FeRhIrAl [F-43m]
functional: r2SCAN
total magnetic moment per atom: 1.16 μB/atom

CoIr4Ga5 [P4/mmm]
functional: r2SCAN
total magnetic moment per atom: 0.00 μB/atom

TaZr3Co4 [Pmmm]
functional: LDA
total magnetic moment per atom: 0.00 μB/atom

FeI4 [I-42m]
functional: SOGGA11
total magnetic moment per atom: 0.80 μB/atom